DFT results

Crystal  Symmetry  Case  Functional  Remark  Result
Sc2Ru2C3  #12  -  r2SCAN  -  average Sc Bader charge 1.68 e; average Ru Bader charge 0.31 e; average C Bader charge -1.32 e
Rh3Ag2In  #123  -  r2SCAN  -  average DOS within approximately ±0.2 eV of the Fermi level 0.762 states/eV per atom; spin polarisation near the Fermi level -52.40 %; Hill shear modulus 47.83 GPa; isotropic Young's modulus in the Voigt–Reuss–Hill (VRH) scheme 130.5 GPa; stiffness matrix element C11 181.2 GPa; stiffness matrix element C12 155.2 GPa
Pt3Ge  #12  -  r2SCAN  -  shear modulus 51.4 GPa; Young's modulus E 143 GPa; negative ratio of transverse to axial strain 0.39; crystallographic density D_x 17.8 g/cm^3; bulk modulus of elasticity 209 GPa; universal anisotropy index A^U 0.59
CaLa2TiO6  #146  -  r2SCAN  doubtful  volume 13.6 Å³/atom
InGaZnO4  #10  H interstitial neighboring N incorporated on the O sublattice, atomically ordered alloy  HSE06  -  complex binding energy ((N_O–H_i)× from N_O′ + H_i•, isolated defects minus complex) 1.43 eV
KCu2NbSe4  #6  Cd incorporated on the Cu sublattice (site 2 of 2), 1 out of 8  r²SCAN50  -  calculated highest occupied to lowest unoccupied eigenvalue gap 3.592 eV; cell spin magnetic moment 1 μB; maximum spin magnetic moment on a single atom 0.673 μB
TiTaN  #62  -  r2SCAN  -  L* (CIELAB colour) 78; a* value -1; colour coordinate b* 3; C*_ab 3
Sr4InP  #123  -  r2SCAN  -  interband contribution to ε_2 at 3 eV 11; interband contribution to ε_2 at 5 eV 4.2